First-principles data

Ca2ZrTiGe2O10 [P-1], holes / r²SCAN with spin–orbit coupling / Seebeck coefficient at 300 K and a carrier concentration of 1e+18 cm⁻³ 677 uV/K / Seebeck coefficient at 300 K and a carrier concentration of 1e+19 cm⁻³ 479 uV/K / Seebeck coefficient at 300 K and a carrier concentration of 1e+20 cm⁻³ 283 uV/K / Seebeck coefficient at 300 K and a carrier concentration of 1e+21 cm⁻³ 111 uV/K
GaSiS₃ [P-31m], holes in the valence band / HSE06 with spin–orbit coupling / Seebeck coefficient at 300 K and a carrier concentration of 1e+18 cm⁻³ 678 uV/K / Seebeck coefficient at 300 K and a carrier concentration of 1e+19 cm⁻³ 480 uV/K / Seebeck coefficient at 300 K and a carrier concentration of 1e+20 cm⁻³ 281 uV/K / Seebeck coefficient at 300 K and a carrier concentration of 1e+21 cm⁻³ 87 uV/K
cubic vacancy-ordered double perovskite rubidium hexaiodostannate, conduction electrons / r²SCAN with spin–orbit coupling (remark: The undoped crystal's own electrons and holes change the coefficient by 10 μV/K or more up to 10¹⁸ per cm³ at 300 K, up to 10¹⁹ at 600 K and up to 10¹⁹ at 900 K, and the second set's often at heavier doping and lower temperature too. Those values hang on the gap, and on giving electrons and holes the same relaxation time. r2SCAN usually makes a gap too narrow. HSE06 gives these bands a gap of 0.56 eV) / Seebeck coefficient at 300 K and a carrier concentration of 1e+18 cm⁻³ -216 uV/K / Seebeck coefficient at 300 K and a carrier concentration of 1e+19 cm⁻³ -140 uV/K / Seebeck coefficient at 300 K and a carrier concentration of 1e+20 cm⁻³ -42 uV/K
selenium monosulfide (SeS) [C2], holes in the valence band / r²SCAN with spin–orbit coupling / Seebeck coefficient at 300 K and a carrier concentration of 1e+18 cm⁻³ 548 uV/K / Seebeck coefficient at 300 K and a carrier concentration of 1e+19 cm⁻³ 352 uV/K / Seebeck coefficient at 300 K and a carrier concentration of 1e+20 cm⁻³ 168 uV/K / Seebeck coefficient at 300 K and a carrier concentration of 1e+21 cm⁻³ 54 uV/K